Calculated properties

Q: What does r²SCAN+rVV10 with HSE06 band edges give for the zirconium vacancy (V_Zr) in ZrS2 in R-3m, rhombohedral (remark: further charges may be stable)?
A: The (0/2-) defect level above the top of the valence band is 1.15 eV, the (0/2-) defect level below the bottom of the conduction band is 0.48 eV, the (2-/4-) defect level above the top of the valence band is 1.43 eV and the (2-/4-) defect level below the bottom of the conduction band is 0.20 eV.

Task: estimate the DFT-r2SCAN result for FeCoIr4 in Cmc2_1, orthorhombic.
Answer: ħω_p 3.48 eV, rms electron group velocity at E_F 2.52 ×10⁵ m/s, interconnect figure of merit ρλ 11.9 ×10⁻¹⁶ Ω m², smallest principal plasma frequency 1.72 eV, maximum plasma energy ħω_p 5.25 eV and ρ × λ (best axis) 5.92 ×10⁻¹⁶ Ω m²